Computed values

1. Sn2PbSiO8 [C2/m, #12]: PET-OMAD-S (machine-learned potential) unit cell volume (Z = 2) 272.6 Å³, volume per atom 11.36 Å³
2. ReRh2 [Immm]: rev-vdW-DF2 unit cell volume (6 atoms) 84.54 Å³
3. SrPt4Sb4P2 [Cc, #9]: r2SCAN meta-GGA cell volume V (Z = 4) 968.3 Å³
4. YPbPS [P4/mmm, #123]: SevenNet-0 (machine-learned potential) unit cell volume 98.11 Å³, number of atoms in the cell 4, volume per atom 24.53 Å³
5. MgHgZn4Te6 [P3m1, #156]: PET-OMat-S+D3(BJ) (machine-learned potential) unit cell volume (Z = 1) 361.3 Å³
6. SrNi2As4 [Fddd, #70]: r2SCAN meta-GGA unit-cell volume (56 atoms) 1133 Å³, volume per atom 20.24 Å³
7. HfPbSi2CGe3 [Cm]: HSE06 hybrid DFT unit cell volume 332.7 Å³, number of atoms in the cell 16
8. CaBi2 [Cmcm, #63]: optB88-vdW volume of the conventional unit cell (12 atoms) 372.7 Å³, volume per atom 31.06 Å³
9. Y4SeS5 [P-1, #2]: PET-OMat-S (machine-learned potential) cell volume V 266.1 Å³, number of formula units Z 1
10. MnNiSi4 [P4/mmm, #123]: HSE06 hybrid DFT unit-cell volume 75.91 Å³, number of formula units Z 1
11. MoIrSi [F-43m, #216]: DFT-LDA unit-cell volume 191.7 Å³, number of atoms in the cell 12, volume per atom 15.97 Å³
12. Na2FeTeO6 [C2, #5]: r²SCAN+U cell volume V (Z = 4) 493.2 Å³
13. rock-salt CaO [Fm-3m, #225]: r2SCAN meta-GGA unit cell volume 110.2 Å³, number of formula units Z 4, volume per atom 13.78 Å³
14. Cu2BeSiTe4 [I-42m, #121]: r²SCAN+rVV10 unit cell volume (Z = 2) 396.3 Å³
15. C3Si5 [Pm, #6]: GFN1-xTB (tight binding) volume of the unit cell (8 atoms) 110.1 Å³
16. filled skutterudite LaRu4Sb12: DFT-LDA unit cell volume (Z = 2) 780.3 Å³
17. AlGe [Cmcm, #63]: r2SCAN meta-GGA volume of the unit cell 665.0 Å³, number of atoms in the cell 32
18. Sr3TaN3 [Cmcm, #63]: r2SCAN meta-GGA cell volume 564.8 Å³, number of atoms in the cell 28, volume per atom 20.17 Å³
19. MgInBr3 [Pnma, #62]: MACE-MPA-0 (machine-learned potential) unit cell volume 646.0 Å³, number of formula units Z 4
20. SrAgBi [P6_3/mmc, #194]: r2SCAN meta-GGA unit-cell volume 181.8 Å³, number of formula units Z 2, volume per atom 30.30 Å³
21. SrRu2Si2 [I4/mmm, #139]: HISS cell volume (Z = 2) 181.4 Å³
22. MnFe2Al3 [P4/mmm, #123]: SOGGA volume of the unit cell (Z = 1) 70.88 Å³
23. VPdGa [P-62m, #189]: HSE06 hybrid DFT unit-cell volume 137.1 Å³, number of formula units Z 3
24. Pd4Te3SeI8 [Cm, #8]: MACE-MPA-0+D3(BJ) (machine-learned potential) volume of the conventional unit cell (Z = 2) 937.5 Å³
25. Co5Al4Sn [P4/mmm, #123]: GGA-PBEsol conventional cell volume (10 atoms) 119.4 Å³
26. LaBiO2Cl2 [P4mm, #99]: GGA-PBEsol volume of the unit cell 111.5 Å³, number of formula units Z 1
27. rock-salt CoO: HSE06 hybrid DFT cell volume V 76.80 Å³, number of formula units Z 4
28. NaBeP [C2/m, #12]: HSE06 hybrid DFT volume of the conventional unit cell (Z = 4) 223.2 Å³
29. LaAuInGa [F-43m, #216]: r2SCAN meta-GGA unit-cell volume (16 atoms) 371.2 Å³, volume per atom 23.20 Å³
30. Cu3Ge [Pm-3m, #221]: MACE-MPA-0 (machine-learned potential) unit cell volume (4 atoms) 51.54 Å³
31. CoNiSi3 [P6_3mc, #186]: r2SCAN meta-GGA unit cell volume (10 atoms) 126.8 Å³
32. Heusler GdAg2In: r2SCAN meta-GGA conventional cell volume (16 atoms) 342.1 Å³, volume per atom 21.38 Å³